First-principles data

TbBi₂O₄Cl (P4/mmm, no. 123), at 600 kelvin by r²SCAN → frequency below which heat is carried in 100 nm grains (50%) 69 cm-1, frequency below which heat is carried in 100 nm grains (90%) 342 cm-1
BaSr₂MgSi₂O₈ (P3̄m1, no. 164), at 600 kelvin by r²SCAN → frequency below which heat is carried in 100 nm grains (50%) 141 cm-1, frequency below which heat is carried in 100 nm grains (90%) 420 cm-1
CmCl₃ (P6₃/m, no. 176), at 300 kelvin by r²SCAN → frequency below which heat is carried in 100 nm grains (50%) 45 cm-1, frequency below which heat is carried in 100 nm grains (90%) 174 cm-1
La₃CdAlS₇ (P6₃, no. 173), at 600 kelvin by r²SCAN → frequency below which heat is carried in 100 nm grains (50%) 36 cm-1, frequency below which heat is carried in 100 nm grains (90%) 102 cm-1
MnCrO₃ (P1̄, no. 2), at 600 kelvin by r2SCAN+U → frequency below which heat is carried in 100 nm grains (50%) 128 cm-1, frequency below which heat is carried in 100 nm grains (90%) 301 cm-1
Ba₃Mn₂V₄O₁₄F₂ (C2/m, no. 12), at 600 kelvin by r2SCAN+U → frequency below which heat is carried in 100 nm grains (50%) 53 cm-1, frequency below which heat is carried in 100 nm grains (90%) 695 cm-1
huntite-type YGa₃(BO₃)₄, at 300 kelvin by r²SCAN → frequency below which heat is carried in 100 nm grains (50%) 113 cm-1, frequency below which heat is carried in 100 nm grains (90%) 258 cm-1
Sr₂YFeO₅ (Cmc2₁, no. 36), at 600 kelvin by r2SCAN+U → frequency below which heat is carried in 100 nm grains (50%) 73 cm-1, frequency below which heat is carried in 100 nm grains (90%) 259 cm-1
Ba₃SrF₈ (I4/mmm, no. 139), at 300 kelvin by r²SCAN → frequency below which heat is carried in 100 nm grains (50%) 60 cm-1, frequency below which heat is carried in 100 nm grains (90%) 181 cm-1
LaEr₃S₆ (P2₁/m, no. 11), at 300 kelvin by r²SCAN → frequency below which heat is carried in 100 nm grains (50%) 57 cm-1, frequency below which heat is carried in 100 nm grains (90%) 114 cm-1
BaCu₂SnSeS₃ (P1, no. 1), at 300 kelvin by r2SCAN+rVV10 → frequency below which heat is carried in 100 nm grains (50%) 39 cm-1, frequency below which heat is carried in 100 nm grains (90%) 89 cm-1
VSe (P6₃/mmc, no. 194), at 300 kelvin by r²SCAN → frequency below which heat is carried in 100 nm grains (50%) 120 cm-1, frequency below which heat is carried in 100 nm grains (90%) 183 cm-1